Simulation summary

Pd3ZnIn2 in P-3m1 | DFT (PBEsol) | formation enthalpy: -0.5 eV per atom
tetragonal AuRbCl3 in I4/mmm | HSE06 hybrid DFT | computed energy gap: 0.8 eV
LiBePO4 in Pna21 | r2SCAN meta-GGA | total magnetic moment per atom: 0.0 μ_B/atom
orthorhombic Sn2Ga2Ca3 in Immm | r2SCAN meta-GGA | V/N: 27 Å³ per atom
monoclinic NaLi5C3O9 in C2 | HSE06 hybrid DFT | computed energy gap: 6.4 eV
rhombohedral KHS in R3m | r2SCAN meta-GGA | V/N: 23 Å³ per atom
orthorhombic SnNaRbS2 in Pnma | HSE06 hybrid DFT | computed energy gap: 1.2 eV
hexagonal Bi4Rh6Sr in P-6m2 | r2SCAN meta-GGA | total magnetic moment per atom: 0.0 μ_B/atom
Be3HgTe4 in P-43m | DFT (PBE) | ΔH_mix relative to HgTe (F-43m) and BeTe (F-43m): 69.68 meV/atom
rhombohedral RhCuF6 in R-3 | HSE06 hybrid DFT | formation enthalpy: -1.7 eV per atom
γ-FeLiO2 | harmonic phonons (r²SCAN+U, with PBE+U's Born charges) | lowest optical phonon frequency at Γ from r2SCAN+U (negative if imaginary): 145 1/cm | max. phonon frequency at q = 0 (r2SCAN+U, without NAC): 535 1/cm | minimum phonon frequency over cell-doubling q-points calculated with r2SCAN+U (negative values indicate imaginary modes): 116 1/cm | frequency of the most unstable phonon mode from r²SCAN+U (negative, or 0 if all modes are stable): 0 1/cm | highest r2SCAN+U phonon frequency: 649 1/cm | average phonon frequency (r2SCAN+U): 362 1/cm
trigonal TaAgSi2Se6 in P-31c | r²SCAN+rVV10 | formation enthalpy: -0.5 eV per atom
trigonal Ti2ZrC3 in P-3m1, neutral vacant C site (Va_C) (next to 3 Ti and 3 Zr), 24-atom host supercell | optB86b-vdW | density of states within about 0.4 eV of the Fermi energy: 0.251 states/eV per atom
vacancy-ordered double perovskite HfCs2I6 | r2SCAN meta-GGA | electronic part of the relative permittivity at the r²SCAN level: 4.04
cubic SnAuMgLi in F-43m | r2SCAN meta-GGA | formation enthalpy: -0.4 eV per atom
orthorhombic Fe2CuNaS4 in Pmn21 | r2SCAN meta-GGA | total magnetic moment per atom: 0.0 μ_B/atom
orthorhombic TaWSiN in Pmm2 | DFT-LDA | density of states within about 0.2 eV of the Fermi energy: 0.361 states/eV per atom | mean Fermi speed: 4.657 10⁵ m/s
orthorhombic PtLuB in Pnma, wavelength: 633, thickness: 10 | DFT (PBE) | lowest principal plasma energy: 2.59 eV | 633 nm reflectivity: 45 % | quasi-static Q_LSPR (−ε1/ε2) at 633 nm: 0.00 | lightness index L*: 74 | a*: -1 | colour coordinate b*: 1
rhombohedral TaLiTeO6 in R3 | HSE06 hybrid DFT | computed lowest direct bandgap: 4.61 eV
trigonal VLi2O2 in P-3m1 | r2SCAN meta-GGA | modulus of elasticity in shear: 85 GPa | Young's modulus of elasticity: 207 GPa
CuAsO4 in C2/c | r2SCAN meta-GGA | mass per unit volume: 4.15 g cm⁻³ | energy above the convex hull of competing phases: 57 meV/atom | cohesion energy: 3.98 eV per atom
tetragonal ZnCaF4 in I41/a | r2SCAN meta-GGA | computed lowest direct bandgap: 6.05 eV
orthorhombic NaKO in Fddd | HSE06 hybrid DFT | total magnetic moment per atom: 0.0 μ_B/atom
tetragonal Mn3Na3SbP2 in P4/nmm | r²SCAN+rVV10 | mass per unit volume: 3.79 g cm⁻³ | energy above the convex hull of competing phases: 23 meV/atom | cohesion energy: 3.24 eV per atom